LDA run on PbMgSeTe [R3m] finished: volume of the conventional unit cell (hexagonal axes, 12 atoms) = 378.8 Å³
PET-OMat-S (machine-learned potential) run on Mg₂Pd₃Ga [P-3m1] finished: volume of the conventional unit cell = 93.73 Å³, number of formula units Z = 1
r²SCAN run on Al2CS [R-3m] finished: volume of the conventional unit cell (hexagonal axes, Z = 6) = 381.1 Å³
optB86b-vdW run on RbBi₂ [Fd-3m] finished: volume of the conventional unit cell = 872.2 Å³, number of formula units Z = 8
OFR2 run on LaIn2 [Fd-3m] finished: volume of the conventional unit cell (24 atoms) = 635.6 Å³
PBEsol run on Zr₂TiZn₃ [P4/mmm] finished: volume of the conventional unit cell = 101.0 Å³, number of atoms in the cell = 6, volume per atom = 16.84 Å³
r2SCAN+rVV10 run on RbReH₂Cl₈ [P-1] finished: volume of the conventional unit cell (12 atoms) = 301.6 Å³
PBE run on Pt₁₀In₂CS [Pmmm] finished: volume of the conventional unit cell = 220.7 Å³, number of atoms in the cell = 14
PET-MAD-S 1.6 (machine-learned potential) run on Mg₄Zn₂In [R-3m] finished: volume of the conventional unit cell (hexagonal axes) = 431.9 Å³, number of atoms in the cell = 21
HSE06 run on Ir₄As₄Se₃S [R3] finished: volume of the conventional unit cell (hexagonal axes) = 617.2 Å³, number of atoms in the cell = 36
PBEsol run on AlB2-type chromium diboride [P6/mmm] finished: volume of the conventional unit cell = 22.41 Å³, number of formula units Z = 1
PBE+D3(BJ) run on wurtzite MgSe [P63mc] finished: volume of the conventional unit cell (Z = 2) = 105.7 Å³
r²SCAN run on BaSrCa₂Sb₂O [I4mm] finished: volume of the conventional unit cell (14 atoms) = 409.5 Å³
r²SCAN run on Nd₂Cu₂Hg [Cmmm] finished: volume of the conventional unit cell (Z = 2) = 226.4 Å³, volume per atom = 22.64 Å³
LDA run on Al₂SeS [P-3m1] finished: volume of the conventional unit cell = 178.9 Å³, number of formula units Z = 2
PBE+U run on LiV₄Cr₃O₁₂ [P1] finished: volume of the conventional unit cell (20 atoms) = 209.2 Å³
r2SCAN+rVV10 run on K₄Ag₂InAlAs₄ [C2/m] finished: volume of the conventional unit cell = 1232 Å³, number of formula units Z = 4
PET-OMat-S (machine-learned potential) run on brownmillerite barium indate finished: volume of the conventional unit cell (36 atoms) = 638.2 Å³
PET-MAD (a learned potential that was trained on r2SCAN), at its own relaxed structure and not DFT's run on rock-salt titanium carbide finished: volume of the conventional unit cell (Z = 4) = 82.00 Å³
PBEsol+U run on Ti₄C₃O [Cmmm] finished: volume of the conventional unit cell = 159.5 Å³, number of formula units Z = 2, volume per atom = 9.968 Å³
PBEsol run on ZnIn₂SnO₆ [R-3] finished: volume of the conventional unit cell (hexagonal axes, 30 atoms) = 371.7 Å³
r²SCAN run on LiPO3 [Cc] finished: volume of the conventional unit cell (Z = 4) = 275.0 Å³
PBEsol run on Cd₂AsCl [R3m] finished: volume of the conventional unit cell (hexagonal axes, 12 atoms) = 342.8 Å³
r²SCAN run on KB2F7 [C2] finished: volume of the conventional unit cell (Z = 2) = 287.0 Å³, volume per atom = 14.35 Å³
r²SCAN run on BaYMg₄ [F-43m] finished: volume of the conventional unit cell = 706.8 Å³, number of formula units Z = 4, volume per atom = 29.45 Å³
BLYP run on hexagonal cadmium telluride finished: volume of the conventional unit cell (Z = 2) = 153.6 Å³
PBEsol run on lithium hexahydridoplatinate(IV) [Fm-3m] finished: volume of the conventional unit cell = 286.4 Å³, number of atoms in the cell = 36, volume per atom = 7.956 Å³
PBEsol run on ZnSO₄·7H₂O [P2₁2₁2₁] finished: volume of the conventional unit cell (Z = 4) = 938.5 Å³
PBEsol run on ZrTiZn [P4/nmm] finished: volume of the conventional unit cell (6 atoms) = 105.4 Å³, volume per atom = 17.56 Å³
PBEsol run on In₂PbBr₂I₂ [C2/m] finished: volume of the conventional unit cell (Z = 2) = 514.0 Å³, volume per atom = 36.71 Å³
r²SCAN run on Ni6GeAsP [P-62c] finished: volume of the conventional unit cell = 209.0 Å³, number of formula units Z = 2
PBEsol+U run on HfZr₂TiS₈ [P-4m2] finished: volume of the conventional unit cell = 234.5 Å³, number of atoms in the cell = 12, volume per atom = 19.54 Å³